Sc2TeO6 (P321) | r²SCAN | volume of the conventional unit cell 319.7 Å³ | number of formula units Z 3 | volume per atom 11.84 Å³
Cs₃(OH)₃·2H₂O (Amm2) | r²SCAN | volume of the conventional unit cell (Z = 2) 425.1 Å³
BaHgSe2 (Pmc21) | vdW-DF-cx | volume of the conventional unit cell 487.5 Å³ | number of atoms in the cell 16
Be1 Cd4 Se5 (I-4) | HSEsol | volume of the conventional unit cell (Z = 2) 503.2 Å³
Al1 Ga1 N3 Sc1 (I4mm) | CHGNet 0.3.0 (machine-learned potential) | volume of the conventional unit cell (Z = 2) 120.7 Å³
Ag1 In1 Te2 (I-42d) | r2SCAN+rVV10 | volume of the conventional unit cell 535.1 Å³ | number of formula units Z 4 | volume per atom 33.44 Å³
MoFe8 (I4/mmm) | r²SCAN (remark: doubtful) | volume of the conventional unit cell 215.9 Å³ | number of atoms in the cell 18 | volume per atom 11.99 Å³
B3N2P (Imm2) | GGA-PBE | volume of the conventional unit cell 93.32 Å³ | number of atoms in the cell 12
Ag1 Ca1 Ga1 Mg1 Se4 (I-4) | PET-OMat-S (machine-learned potential) | volume of the conventional unit cell 454.5 Å³ | number of atoms in the cell 16 | volume per atom 28.41 Å³
Ba2 Ca1 O6 Tc1 (I4/m) | SCAN+rVV10 | volume of the conventional unit cell (Z = 2) 287.8 Å³ | volume per atom 14.39 Å³
Ge1 O6 Sr2 Ti1 (Fm-3m) | HSE | volume of the conventional unit cell (40 atoms) 453.9 Å³
SrCo3P2 (C2/m) | r²SCAN | volume of the conventional unit cell 528.1 Å³ | number of formula units Z 6